First-principles data

Compound & Space group & System & Theory & Remark & Result & experimental value \\
\hline
CH8CuN2O5P2 & C2/c & - & r²SCAN+rVV10 & - & elastic constant (C11) 21.5 GPa; elastic constant (C12) 11.7 GPa; elastic constant (C13) 13.3 GPa; elastic constant (C22) 68.3 GPa; elastic constant (C23) 20.5 GPa; elastic constant (C33) 62.7 GPa & - \\
MoOF3 & Cm & at 300 K & r²SCAN+U+rVV10 & - & frequency below which heat is carried (50%) 82 cm-1; frequency below which heat is carried (90%) 211 cm-1 & - \\
LaRh6In5 & Cmmm & - & DFT (r2SCAN) & - & mean Bader charge (La) 1.32 e; mean Bader charge (Rh) -0.71 e; mean Bader charge (In) 0.59 e & - \\
YPdAu4 & F-43m & - & SG4 & - & computed band gap 0.00 eV & - \\
wurtzite AlN & P63mc & complex formed by zinc on the aluminum site and sulfur on the nitrogen site & DFT (r2SCAN) & - & lowest energy found relative to the nearest pair (charge 0, 3.08 Å apart) 0.44 eV; lowest energy found relative to the nearest pair (charge 0, 3.64 Å apart) 0.57 eV; lowest energy found relative to the nearest pair (charge 0, 4.37 Å apart) 0.61 eV & - \\
wurtzite GaSb & - & - & r²SCAN+rVV10 shifted to the HSE06 gap & - & refractive index at 589 nm (across c) 4.59; refractive index at 589 nm (along c) 4.38 & GaSb (F-43m): refractive index 3.8 (at 10600 nm, 298 K), refractive index 3.8 (optical region) \\
MgTi2O2(PO4)2 (10-1) & P21/c & outermost layer O, subsurface O, O, half a layer of P, O, O and Ti, from the bulk band edges & DFT (r2SCAN) & - & surface ionization energy 9.61 eV & - \\
ZrS2I2 & P-1 & - & hybrid DFT (HSE06) & - & computed band gap 2.04 eV & - \\
P-4m2 Ga2AsP (100) [zincblende (110)] deposited on Fm-3m lead sulfide (100) & - & - & r²SCAN+rVV10 & - & work of separation 0.457 J/m²; shortest distance across 2.35 Å; interface dipole 1.03 eV & - \\
MgAl2PbO6 & R3 & on the lattice of MgAl2GeO6 & DD-PBE0 & - & computed band gap 3.71 eV & - \\
Sr2ZnWO6 & P21/c & vacant zinc site, at the allowed chemical potentials that minimize its formation energy & r²SCAN with HSE06 band edges & The perfect crystal gains by a distortion that a defect or a carrier set off in another calculation, so it is probably unstable at 0 K, and these numbers are for the undistorted form & formation energy with Fermi level at valence band top (charge +1) 2.35 eV; formation energy with Fermi level at valence band top (charge -2) 5.93 eV & - \\
Fe(SO4)2 & P1 & - & r²SCAN+U & - & electron mass (at 23° from [01−1]) 8.9 m_e; electron mass (at 27° from [011]) 16 m_e; electron mass (at 26° from a) 22 m_e & - \\